Computed values

- V4C2PS (space group P-6m2): DFT-r2SCAN quadrupole coupling size (S) 3.30 MHz, highest NQR line (S) 1.65 MHz
- Zn2OCl2 (space group P-3m1): PBEsol+D3 elastic constant C13 18.75 GPa, elastic constant C33 51.85 GPa, elastic constant C44 10.99 GPa, Poisson's ratio (Hill average) 0.345
- La2ZnBaO5 (space group Immm): DFT-r2SCAN lowest optical phonon at the zone centre (negative if imaginary) -100.1 cm⁻¹, mean electronic relative permittivity 4.409, long-wavelength refractive index (mean over directions) 2.100
- GaNb5Si2 (space group I4/mcm): DFT-r2SCAN field gradient Vzz (Ga) 4.25 ×10²¹ V/m², field gradient's asymmetry (Ga) 0.00, quadrupole coupling size (Ga) 17.6 MHz, highest NQR line (Ga) 8.79 MHz, field gradient Vzz (Si) 2.98 ×10²¹ V/m², field gradient's asymmetry (Si) 0.35
- Ta3C2P (space group P63/mmc): DFT-r2SCAN volume 12.6 Å³/atom
- Sn2CuNi11Te2Se2 (space group P4mm): DFT-r2SCAN volume 14.8 Å³/atom
- B14As3P11 (space group P3m1): r2SCAN+rVV10 magnetic moment 0.00 μB/atom
- Ag5F8 (space group C2/m): DFT-r2SCAN theoretical band gap 0.00 eV